DFT results

face-centered cubic Au(111) grown on tetragonal CuAlS2(110), lattice match 2 by r²SCAN+rVV10 => d_min (film–substrate) 2.47 Å, interface dipole Δ 0.0362 eV
orthorhombic TiSi(210) grown on SnSe(010) (Cmcm) by r²SCAN+rVV10 => d_min (film–substrate) 2.68 Å, interface dipole Δ 0.458 eV